Calculated properties

Formula & Symmetry & Method & Unscreened plasma frequency [eV] & vF,rms [×10⁵ m/s] & λ × ρ0 [×10⁻¹⁶ Ω m²] & min. plasma freq. [eV] & Maximum plasma energy ħω_p [eV] & Best-axis ρλ [×10⁻¹⁶ Ω m²] \\
\hline
GaAg2GeSe4 & I-4, tetragonal & r²SCAN+rVV10 & 1.83 & 2.57 & 38.9 & 1.31 & 2.04 & 31.5 \\
La2PtO4 & I4/mmm & DFT (r2SCAN) & 1.80 & 3.17 & 66.8 & 0.03 & 2.21 & 44.5 \\